I-42d ZnSnP2(110) on F-43m GaP(110) / r2SCAN+rVV10 (remark: not checked against measurements) / VBO (ZnSnP2 relative to GaP) 0.17 eV / CBO (ZnSnP2 relative to GaP) -0.31 eV
BiGa2S4 (P4/nnc) / r²SCAN / energy above the hull (EAH) 0.0 meV atom⁻¹ / cohesive energy (E_coh) 3.54 eV atom⁻¹ / ρ 4.53 g/cm³ / formation energy per atom including spin-orbit coupling -0.685 eV atom⁻¹
wurtzite GaN, point defect Pt(Ga) / r2SCAN, against HSE06's band edges / donor transition level below the conduction band minimum 2.05 eV / EA − EV 2.45 eV / deepest defect transition level, from the nearer of the VBM and CBM 1.15 eV
Cu2Ge2Y (I4/mmm) / r²SCAN / electron-phonon coupling parameter λep 0.27 / Σλ_ν/λ for the three lowest phonon branches (ν = 1–3) 34 % / superconducting Tc 0.00 K / anisotropic Tc 0.00 K / electronic heat capacity coefficient renormalised by electron-phonon coupling 3.5 mJ/(K² mol of formula units) / electronic density of states N(EF) for both spin directions 0.23 per eV per atom
alpha-quartz O2Si, (Al(Si)–Mg(Si)) defect complex / r²SCAN (remark: the host may rearrange around Al_Si–Mg_Si(+2); the host may rearrange around Al_Si–Mg_Si(+1)) / (2+/1+) double donor level above the valence band -0.50 eV
SrFe2Al3 (Cmcm) / r²SCAN / largest sphere-integrated spin magnetic moment 2.54 μ_B / stabilization energy of the best altermagnetic state over the best competing magnetic state -367 meV per magnetic atom
DyP5 (P21/m), at 600 K / r²SCAN / cutoff frequency for 50% of the phonon heat transport in 100 nm grains 66 cm⁻¹ / cutoff frequency for 90% of the phonon heat transport in 100 nm grains 166 cm⁻¹
CuLaY4 (P4/mmm) / SG4 / average volume per atom 28.2 A^3/atom
In2IrMg4Rh (P-6m2) / r²SCAN / average volume per atom 19.2 A^3/atom
As3InLa2Pd4 (P-4m2) / r²SCAN / ⟨ε2^inter⟩ (800–2500 nm) 30
Ag3Ca3Ga8 (Immm) / r²SCAN / reflectance at 450 nm 60 % / reflectance at 550 nm 60 % / reflectance at 633 nm 62 % / reflectance at 650 nm 62 %
LiIrSe2 (P-3m1), at 4 GPa / PET-OMat-S (machine-learned potential) / elastic stiffness c44 41.47 GPa / Voigt-Reuss-Hill Poisson ratio ν_VRH 0.278 / polycrystalline longitudinal sound velocity 4.133 km/s / transverse acoustic velocity vT in polycrystalline form 2.290 km/s / θD from elastic constants 294.2 K
AlBa2O6Pa (Fm-3m) / r²SCAN / energy above the hull (EAH) 12 meV atom⁻¹ / cohesive energy (E_coh) 6.59 eV atom⁻¹ / ρ 7.37 g/cm³ / formation energy per atom including spin-orbit coupling -3.488 eV atom⁻¹
GePd6Pt (Cmmm) / r²SCAN / total DOS at the Fermi energy calculated with SOC 0.85 per eV per atom
AlAs5B2Ga2 (R3m), ordered, space group R3m, 30% unlike pairs / SevenNet-0 (machine-learned potential) / transverse acoustic velocity vT in polycrystalline form 2.575 km/s / θD from elastic constants 320.0 K
a-(In2O3)0.493(SnO2)0.507 / r2SCAN with HSE06's shift (remark: a learned potential made the glass) / refractive index at a wavelength of 633 nm 2.111
Ca2LuRuO6 (P21/c), at 600 K / r²SCAN / cutoff frequency for 50% of the phonon heat transport in 100 nm grains 68 cm⁻¹ / cutoff frequency for 90% of the phonon heat transport in 100 nm grains 231 cm⁻¹
Fe2Ni (P-3m1) / r²SCAN / (ρλ)_max (worst transport axis) 9.33 ×10⁻¹⁶ Ω m² / charge-current spin polarization Pj 60 %
YZn5 (P6/mmm) / r²SCAN / interband part of Im ε(ω) at a photon energy of 0.5 eV 55 / interband part of Im ε(ω) at a photon energy of 0.75 eV 35 / interband part of Im ε(ω) at a photon energy of 1 eV 31 / interband part of Im ε(ω) at a photon energy of 1.25 eV 34 / interband part of Im ε(ω) at a photon energy of 1.5 eV 30 / interband part of Im ε(ω) at a photon energy of 2 eV 15
GeTi5 (Cmmm), (0 1 0) facet, Ti-terminated, with Ti and Ti beneath / r²SCAN / E_vac − EF 4.06 eV
ordered AuAlSe1.5S0.5 (C2) / r²SCAN / elastic tensor component C44 15.5 GPa / elastic tensor component C55 9.5 GPa / elastic tensor component C66 32.4 GPa / elastic tensor component C15 -1.7 GPa / elastic tensor component C25 7.0 GPa / elastic tensor component C35 3.2 GPa
Sn2PtS6 (C2/m) / optB88-vdW / hole effective mass (harmonic mean over directions) 0.644 m_e
Ir on amorphous Al2O3 / r²SCAN (remark: a learned potential made the glass; this method failed a lab check: effective work function on HfO₂) / effective workfunction Φ_eff 4.86 eV
ordered BaSrTiTe3.5Se0.5 (P1) / MACE-MPA-0+D3(BJ) (machine-learned potential) (remark: without LO-TO splitting) / highest phonon wavenumber at q = 0 (without LO–TO splitting) 322 cm⁻¹
FePt6Zn (P4/mmm) / r²SCAN (remark: metallic, and in good metals electrons carry most of the heat) / K/G 2.89 / speed of longitudinal sound waves 4.40 km/s / vt 2.14 km/s / mean sound speed 2.40 km/s / Debye temp. 292 K / κ_min 0.80 W/m·K
O8TaVY2 (I-4m2) / HSE06+BSE / electron–hole binding energy of the lowest direct excitonic state 1.663 eV / lowest bright exciton energy 3.753 eV / refractive index at 589 nm including excitonic effects 2.049
ErFe4B (P6/mmm) / r²SCAN / reflectance at 450 nm 54 % / reflectance at 550 nm 57 % / reflectance at 633 nm 59 % / reflectance at 650 nm 59 %
Co2Sc2Se5 (C2/m) / r2SCAN+rVV10 / ΔHf -1.16 eV atom⁻¹
InPt5Si (P4/mmm) / GGA-PBEsol / rigidity modulus 77.5 GPa / Young modulus 209 GPa
BrCuP4S3 (Cmce) / r2SCAN+rVV10 shifted to the HSE06 gap / n(0) 2.44 / ε∞ 5.97 / RI at 589 nm 2.59 / long-wavelength refractive-index anisotropy 0.196 / birefringence at a wavelength of 589 nm 0.244 / E_onset (direct absorption, α = 1/μm) 2.97 eV
In3Ir (P42/mnm), (1 1 1) facet, terminated by a half layer of In, with In beneath / r²SCAN / direction-averaged surface stress (tensile positive) 1.9 N/m
Cl7HS (P-1) / r2SCAN+rVV10 shifted to the HSE06 gap / E_onset (direct absorption, α = 1/μm) 3.44 eV / computed absorption threshold measured from the band-gap energy 0.06 eV / E_onset (direct absorption, α = 10/μm) 3.58 eV / α_dir(589 nm) 0.00 per μm / theoretical maximum power conversion efficiency of a 0.5 μm thick solar cell from direct absorption 1.5 %